We ran r2SCAN+U on Mg4Ni2TiO8 in I4/mmm and found that its maximal altermagnetic spin-splitting energy is 0.34 eV, its mean altermagnetic band splitting is 0.050 eV and its altermagnetic (AM) stabilisation energy ΔE = min(E_non-AM) − min(EAM) is 32.5 meV per magnetic atom.
When La2MnFeO6 in P2_1/c is calculated with r2SCAN+U, the maximal altermagnetic spin-splitting energy is 0.14 eV, the mean altermagnetic band splitting is 0.054 eV and the altermagnetic (AM) stabilisation energy ΔE = min(E_non-AM) − min(EAM) is 3.3 meV per magnetic atom.